DFT results

| compound | symmetry | system | functional | remark | result |
|---|---|---|---|---|---|
| BaCeAlS4 | P21/m | - | HSE06 | - | theoretical least direct gap 2.87 eV |
| L12 TiCo3 | Pm-3m | +1.6% uniaxial strain along [111] | PBEsol | - | theoretical band gap 0.00 eV |
| alpha-magnesium antimonide | - | magnesium-site thulium (TmMg), site 1a at 0 0 0, in the growth that favours it most | r2SCAN+rVV10 with HSE06 band edges | - | formation energy with Fermi level at valence band top (charge +1) -0.31 eV; formation energy with Fermi level at valence band top (charge 0) 0.28 eV |
| CdZnSiGeAs4 | I-4 | - | HSE06 | - | hole mass (harmonic mean over directions) 0.162 m_e; energy of mixing from CdZnSi2As4 and CdZnGe2As4 in the I-4 structure 1.774 meV/atom |
| Ba0.5Ca0.5TiO3/SrSnO3, strained to KTaO3 (001) | - | - | a dielectric-dependent hybrid + spin-orbit coupling | - | hole barrier from the first layer into the second 0.961 eV; theoretical first layer's gap 3.302 eV; theoretical second layer's gap 4.530 eV |
| Tl2SrInI6 | R3 | - | r2SCAN+rVV10 | - | volume 44.3 Å³/atom |
| Cs2Cu2TiSe4 | P42/mcm | - | r2SCAN+rVV10 | without LO-TO splitting | highest zone-center phonon 348 cm-1 |
| KNa2AuO2 | Pnnm | n-type carriers | HSE06 + spin-orbit coupling | - | highest power factor over relaxation time (300 K) 21 ×10¹⁰ W/(m K² s); highest power factor over relaxation time (600 K) 48 ×10¹⁰ W/(m K² s); highest power factor over relaxation time (900 K) 71 ×10¹⁰ W/(m K² s) |
| Cu6ZnIn | P-6m2 | - | r2SCAN | - | electrons per atom (filled shells, Cu 3d) 9.8; band centre from the Fermi level (filled shells, Cu 3d) -3.24 eV; electrons per atom (filled shells, Zn 3d) 10; band centre from the Fermi level (filled shells, Zn 3d) -7.59 eV; electrons per atom (filled shells, In 5s) 1.3; band centre from the Fermi level (filled shells, In 5s) -6.82 eV |
| MgAl2Se4 | P-42m | selenium-site phosphorus (PSe), 1 in 16 | r2SCAN | - | substitution energy 2.04 eV |
| Sr2NdMn2O7 | I4/mmm | double counting: following, bands: pbesol, kelvin: 600 | PBEsol+DMFT at 600 K, paramagnetic | 4f levels left out; 4f moments left out | paramagnet's gap by DMFT 0.0 eV; paramagnet's largest lasting local moment along one axis by DMFT 3.38 μB; largest instantaneous local moment along one axis by DMFT 3.556 μB |
| Ba3TlBr | P21/m | at 300 K | r2SCAN+rVV10 | metallic, and in good metals electrons carry most of the heat; the lattice part leaves out scattering by electrons, so may be too high | lattice thermal conductivity 0.50 W/(m K); isotopically pure lattice thermal conductivity 0.50 W/(m K); lattice thermal conductivity in 100 nm grains 0.43 W/(m K); lattice thermal diffusivity 0.53 mm²/s; isochoric heat capacity 0.94 MJ/(m³ K); heat capacity weighted anharmonic linewidth percent of frequency 4.1 |